Calculated properties

| Crystal | Symmetry | Functional | Result |
|---|---|---|---|
| Rb₂UTe₃O₁₂ | R3̄m, No. 166 | r²SCAN | N(E_F) with SOC 0.09 per eV per atom |
| ZrTi₃Sb₂As₂ | P3m1, No. 156 | r²SCAN | N(E_F) with SOC 0.38 per eV per atom |
| Nb₄VW₅ | P4/mmm, No. 123 | r²SCAN | N(E_F) with SOC 0.66 per eV per atom; binding energy per atom relative to free atoms (SOC included) 6.81 eV/atom |
| Ba₃CuAu | C2/m, No. 12 | r2SCAN+rVV10 | N(E_F) with SOC 0.81 per eV per atom |